{"formula": "orthorhombic NaAuUTe3", "sg": "Cmcm", "xc": "r²SCAN+rVV10", "conduction-band density-of-states effective mass [m_e]": 2.2, "effective DOS N_c (T = 300 K) [per cm³]": 8e+19, "CB1–CB2 separation within the CBM spin channel [eV]": 0.12, "hole effective mass m_h* [m_e]": 2.4, "hole density-of-states effective mass [m_e]": 5.4, "valence-band effective DOS at 300 K [per cm³]": 3.1e+20}
{"formula": "tetragonal La2InO2", "sg": "I4/mmm", "xc": "r²SCAN", "conduction-band density-of-states effective mass [m_e]": 1.9, "effective DOS N_c (T = 300 K) [per cm³]": 6.6e+19, "CB1–CB2 separation within the CBM spin channel [eV]": 0.15, "hole effective mass m_h* [m_e]": 0.24, "hole density-of-states effective mass [m_e]": 0.69, "valence-band effective DOS at 300 K [per cm³]": 1.5e+19}
{"formula": "Ga4SnSb2Te", "sg": "I-42m", "xc": "r²SCAN+rVV10", "conduction-band density-of-states effective mass [m_e]": 0.032, "effective DOS N_c (T = 300 K) [per cm³]": 1.4e+17, "energy distance from the lowest conduction band to the next [eV]": 0.58, "hole effective mass m_h* [m_e]": 0.31, "hole density-of-states effective mass [m_e]": 0.86, "valence-band effective DOS at 300 K [per cm³]": 2e+19}
{"formula": "trigonal FrK2H3", "sg": "P-3m1", "xc": "r²SCAN+rVV10", "conduction-band density-of-states effective mass [m_e]": 1.3, "effective DOS N_c (T = 300 K) [per cm³]": 3.7e+19, "energy distance from the lowest conduction band to the next [eV]": 1.33, "hole effective mass m_h* [m_e]": 0.87, "hole density-of-states effective mass [m_e]": 1.0, "valence-band effective DOS at 300 K [per cm³]": 2.6e+19}
{"formula": "monoclinic KCo5S8", "sg": "C2/m", "xc": "r²SCAN", "conduction-band density-of-states effective mass [m_e]": 5.3, "effective DOS N_c (T = 300 K) [per cm³]": 3.1e+20, "energy distance from the lowest conduction band to the next [eV]": 0.12, "hole effective mass m_h* [m_e]": 1.5, "hole density-of-states effective mass [m_e]": 3.4, "valence-band effective DOS at 300 K [per cm³]": 1.6e+20}
{"formula": "monoclinic FrNaFe2Cl8", "sg": "C2/m", "xc": "r²SCAN+U+rVV10", "conduction-band density-of-states effective mass [m_e]": 20, "effective DOS N_c (T = 300 K) [per cm³]": 2.2e+21, "CB1–CB2 separation within the CBM spin channel [eV]": 0.00, "hole effective mass m_h* [m_e]": 4.3, "hole density-of-states effective mass [m_e]": 4.7, "valence-band effective DOS at 300 K [per cm³]": 2.6e+20}
{"formula": "rhombohedral Ti3Sb2(PO4)6", "sg": "R3", "xc": "r²SCAN", "conduction-band density-of-states effective mass [m_e]": 22, "effective DOS N_c (T = 300 K) [per cm³]": 2.6e+21, "energy distance from the lowest conduction band to the next [eV]": 0.00, "hole effective mass m_h* [m_e]": 9.9, "hole density-of-states effective mass [m_e]": 13, "valence-band effective DOS at 300 K [per cm³]": 1.2e+21}
{"formula": "rhombohedral CuAs2Cl", "sg": "R3m", "xc": "r²SCAN+rVV10", "conduction-band density-of-states effective mass [m_e]": 2.0, "effective DOS N_c (T = 300 K) [per cm³]": 6.9e+19, "energy distance from the lowest conduction band to the next [eV]": 3.02, "hole effective mass m_h* [m_e]": 1.1, "hole density-of-states effective mass [m_e]": 4.6, "valence-band effective DOS at 300 K [per cm³]": 2.5e+20}